DFT results

Hg1 Pb4 S3 Se2 in R3m
functional: HSE03+SOC
unit cell volume (hexagonal axes, Z = 3): 811.2 Å³

Cu2CdSe4 in I41/a
functional: GGA-PBEsol
cell volume (Z = 4): 570.3 Å³

Au4 V1 in I4/m
functional: GGA-PBE
unit cell volume: 171.7 Å³
number of atoms in the cell: 10
volume per atom: 17.17 Å³

Ag1 Cu6 in Immm
functional: r²SCAN
volume of the conventional unit cell: 172.5 Å³
number of formula units Z: 2

B2 Ga1 N2 P1 in Cm
functional: GGA-PBEsol
unit cell volume: 312.8 Å³
number of formula units Z: 4

Cr2 Mo4 O9 in P-3
functional: r2SCAN+U
unit cell volume: 336.0 Å³
number of formula units Z: 2
volume per atom: 11.20 Å³

Bi2 Ho1 K3 Se6 in C2/m
functional: r2SCAN+rVV10
unit cell volume: 704.9 Å³
number of formula units Z: 2

Al2 As1 Sb1 in Pmm2
functional: PET-MAD-S 1.6 (machine-learned potential)
unit-cell volume: 313.0 Å³
number of formula units Z: 3
volume per atom: 26.08 Å³

GaBP2 in P3m1
functional: GGA-PBEsol
unit cell volume (Z = 1): 62.21 Å³

phosphorus in P42/mnm
functional: DFT-LDA
unit-cell volume: 64.05 Å³
number of atoms in the cell: 4

Na2 Sb1 Sc1 Te4 in P2/m
functional: r²SCAN
unit cell volume (Z = 1): 243.7 Å³

B18 Os1 Re5 Sc1 Ti14 in Amm2
functional: r²SCAN
unit cell volume: 829.9 Å³
number of atoms in the cell: 78

NaLi3Pa2Se6 in C2/m
functional: r²SCAN
unit cell volume: 580.8 Å³
number of formula units Z: 2

titanium monosilicide in Cmmm
functional: GGA-PBE
unit-cell volume (4 atoms): 58.54 Å³

β-cristobalite silica in I-42d
functional: GGA-PBEsol
volume of the conventional unit cell (Z = 4): 184.1 Å³

Al1 As8 Ga4 In2 Sc1 in Pm
functional: PET-OMat-S (machine-learned potential)
unit cell volume: 414.2 Å³
number of atoms in the cell: 16
volume per atom: 25.89 Å³